DFT results

1. Y<sub>3</sub>C [Immm]: rev-vdW-DF2 magnetic moment 0.00 μB/formula unit
2. lanthanum arsenate (LaAsO<sub>4</sub>) [I4<sub>1</sub>/amd]: r2SCAN magnetic moment 0.00 μB/formula unit
3. MnPtGa [Ima2]: r2SCAN magnetic moment 4.03 μB/formula unit
4. Ba<sub>3</sub>La<sub>2</sub>Ti<sub>2</sub>Nb<sub>2</sub>O<sub>15</sub> [P-3m1]: r2SCAN magnetic moment 0.00 μB/formula unit
5. NaAgMnO<sub>2</sub> [Cccm]: r2SCAN magnetic moment 0.00 μB/formula unit
6. WO(SO<sub>4</sub>)<sub>2</sub> [P2<sub>1</sub>/c]: r2SCAN+rVV10 magnetic moment 0.00 μB/formula unit
7. Ir<sub>4</sub>SnSb<sub>3</sub> [R3]: r2SCAN magnetic moment 0.00 μB/formula unit
8. ThPt6B2 [R-3m]: r2SCAN magnetic moment 0.00 μB/formula unit